When fluorite-type Al₂Cu (space group Fm3̄m, #225) is calculated with PET-OMAD-S (machine-learned potential), the lowest q = 0 optical phonon frequency ν_opt (minus sign if imaginary) is 260.1 cm^-1, the direction-averaged CLTE at 300 K is 12.38 ×10⁻⁶ K⁻¹, the Grüneisen γ(300 K) is 1.543, the Cp at 300 K is 68.58 J/(mol K) and the entropy S at T = 298.15 K is 76.80 J/(mol K). Measurements on Al2Cu (I4/mcm) find a linear thermal expansion coefficient of 16.1 10⁻⁶/K and a heat capacity of 73.56 J/(mol K) (290 to 373 K, mean over 17-100 C).

We ran r²SCAN on Au₆CuZn₃ (space group P2₁/m, #11) and found that its hull distance is 17 meV/atom, its cohesive energy is 3.04 eV atom⁻¹, its density of states at the Fermi energy is 0.25 per eV per atom, its bare electronic specific heat coefficient γ is 5.8 mJ/(mol K²), its ρ is 15.12 g/cm3 and its ΔEf with SOC is -0.161 eV atom⁻¹.

We ran PBEsol+DMFT on Nb₃O₈Pt (space group Cm, #8) and found that its electronic heat capacity coefficient is 12.52 mJ/(mol K²).

When hexagonal close-packed Ti is calculated with PBEsol+DMFT, the electronic heat capacity coefficient is 2.669 mJ/(mol K²). In the lab, it shows a Sommerfeld coefficient of 3.35 mJ/(mol K²) (hcp, specific heat).

When C8H4K2O4 (space group P21/c) is calculated with r2SCAN+rVV10, the lattice vibrational entropy at 50 K is 29 J/(mol K), the lattice vibrational entropy at 100 K is 83 J/(mol K), the lattice vibrational entropy at 200 K is 178 J/(mol K), the lattice vibrational entropy at 298 K is 254 J/(mol K), the lattice vibrational entropy at 600 K is 439 J/(mol K) and the lattice vibrational entropy at 1000 K is 616 J/(mol K).

We ran r2SCAN+rVV10 on Ba₂Bi₄PdRh (space group Amm2, #38) and found that its hull distance is 0.0 meV/atom, its cohesive energy is 3.84 eV atom⁻¹, its density of states at the Fermi energy is 0.39 per eV per atom, its bare electronic specific heat coefficient γ is 7.36 mJ/(mol K²), its ρ is 9.12 g/cm3 and its ΔEf with SOC is -0.701 eV atom⁻¹.

When an Al₃Fe₄Si(110) slab (space group P4/mmm, #123) (4.0 Å film) is calculated with PBEsol+DMFT, the electronic heat capacity coefficient is 118.96 mJ/(mol K²).

We ran r²SCAN on Zr3O (space group R-3c) and found that its heat capacity at constant pressure (T = 300 K) is 90.8 J/(mol K), its specific heat capacity at 300 K is 0.313 J/(g K) and its electronic heat capacity is 1.2 J/(mol K).

When Pd₁₃Ti₃ (space group P6̄m2, #187) (on the lattice of Ti3Ni13) is calculated with PBEsol+DMFT (remark: doubtful: differences from other cells or methods may come from unequal k-meshes, smearings or other settings), the electronic heat capacity coefficient is 28.18 mJ/(mol K²).

When Ni₈Zn₃Zr (space group P3m1, #156) is calculated with r²SCAN, the hull distance is 103 meV/atom, the cohesive energy is 4.13 eV atom⁻¹, the density of states at the Fermi energy is 0.87 per eV per atom, the bare electronic specific heat coefficient γ is 24.5 mJ/(mol K²) and the ρ is 8.55 g/cm3.

When N₃ScW (space group R3c, #161) is calculated with r2SCAN, harmonic, at constant volume, the harmonic heat capacity CV at 298 K (r2SCAN) is 91.0 J/(mol K).

When HfS₃TeV (space group P3m1, #156) is calculated with PBEsol+DMFT, the electronic heat capacity coefficient is 35.862 mJ/(mol K²).

When CrEr₃S₆ (space group Pnnm, #58) is calculated with r²SCAN, the isochoric molar heat capacity at 50 K is 53 J/(mol K), the isochoric molar heat capacity at 100 K is 130 J/(mol K), the isochoric molar heat capacity at 200 K is 204 J/(mol K), the isochoric molar heat capacity at 298 K is 227 J/(mol K), the isochoric molar heat capacity at 600 K is 243 J/(mol K) and the isochoric molar heat capacity at 1000 K is 247 J/(mol K).

When SiTeZr (space group P4/nmm, #129) is calculated with r2SCAN+rVV10, the hull distance is 0.0 meV/atom, the cohesive energy is 5.35 eV atom⁻¹, the density of states at the Fermi energy is 0.21 per eV per atom, the bare electronic specific heat coefficient γ is 1.47 mJ/(mol K²), the ρ is 6.12 g/cm3 and the ΔEf with SOC is -0.913 eV atom⁻¹. Experimentally, it has a density of 6.309 g/cm³ (tetragonal, X-ray density from lattice parameters).

When ZrHfN2 (space group P-6m2) is calculated with PBEsol, the entropy S at T = 298.15 K is 75.36 J/(mol K).

We ran r²SCAN on FeLa₃ (space group Cmcm, #63) and found that its hull distance is 159 meV/atom, its cohesive energy is 3.96 eV atom⁻¹, its density of states at the Fermi energy is 0.93 per eV per atom, its bare electronic specific heat coefficient γ is 8.80 mJ/(mol K²) and its ρ is 6.24 g/cm3.

When Al₃Co₂Zn (space group P4/mmm, #123) is calculated with r²SCAN, the hull distance is 52 meV/atom, the cohesive energy is 3.96 eV atom⁻¹, the density of states at the Fermi energy is 0.22 per eV per atom, the bare electronic specific heat coefficient γ is 3.18 mJ/(mol K²) and the ρ is 5.84 g/cm3.

We ran r2SCAN, harmonic on Co₂FeGa (space group Fm3̄m, #225) and found that its ratio of the frequencies just above and just below the lowest phonon gap in r2SCAN (1 for a gapless spectrum) is 1, its zero-point energy (ZPE) calculated with r2SCAN is 40.5 meV/atom and its lattice vibrational entropy (r2SCAN, T = 298 K) is 103.6 J/(mol K).

We ran r²SCAN on zinc-blende CdSe and found that its direction-averaged CLTE at 300 K is 4.473 ×10⁻⁶ K⁻¹, its Grüneisen γ(300 K) is 0.508, its Cp at 300 K is 48.24 J/(mol K) and its entropy S at T = 298.15 K is 85.92 J/(mol K). In experiments on CdSe (P63mc), the linear thermal expansion coefficient is 3.8 10⁻⁶/K (300 K). In experiments on CdSe (hexagonal, P63mc), the standard entropy is 83.3 J/(mol K) (298 K). In experiments on CdSe (wurtzite, P63mc), the heat capacity is 48.8 J/(mol K) (298 K).

When Ga₃Hf₄Ir (space group Pmm2, #25) is calculated with r²SCAN, the hull distance is 32 meV/atom, the cohesive energy is 5.82 eV atom⁻¹, the density of states at the Fermi energy is 0.47 per eV per atom, the bare electronic specific heat coefficient γ is 8.96 mJ/(mol K²), the ρ is 12.52 g/cm3 and the ΔEf with SOC is -0.688 eV atom⁻¹.

We ran r2SCAN+U on tavorite FLiNiO₄S and found that its lattice vibrational entropy at 50 K is 8.0 J/(mol K), its lattice vibrational entropy at 100 K is 32.8 J/(mol K), its lattice vibrational entropy at 200 K is 88.8 J/(mol K), its lattice vibrational entropy at 298 K is 137.6 J/(mol K), its lattice vibrational entropy at 600 K is 247.2 J/(mol K) and its lattice vibrational entropy at 1000 K is 340.8 J/(mol K).

We ran r²SCAN on TiNiZnIn (space group F-43m) and found that its hull distance is 100 meV/atom, its cohesive energy is 3.53 eV atom⁻¹, its density of states at the Fermi energy is 0.49 per eV per atom, its bare electronic specific heat coefficient γ is 4.60 mJ/(mol K²) and its ρ is 7.93 g/cm3.

When Ce₂NOSe (space group P3m1, #156) is calculated with r²SCAN, the hull distance is 0.0 meV/atom, the cohesive energy is 6.23 eV atom⁻¹, the density of states at the Fermi energy is 0.99 per eV per atom, the bare electronic specific heat coefficient γ is 11.70 mJ/(mol K²) and the ρ is 6.74 g/cm3.

We ran r2SCAN+U on Cu₃Ni₄O₁₂Zn (space group Im3̄, #204) and found that its hull distance is 121 meV/atom, its density of states at the Fermi energy is 0.19 per eV per atom, its bare electronic specific heat coefficient γ is 8.8 mJ/(mol K²) and its ρ is 6.30 g/cm3.